Computed values

[phonons alone in PBEsol, with the spins held in order, at 300 K] CeFe4Al8 (space group I4/mmm): mean free path of conduction electrons at 300 K limited by lattice vibrations alone = 6.7 nm, intrinsic (phonon-limited) resistivity ρ at 300 K = 37.38 micro-ohm cm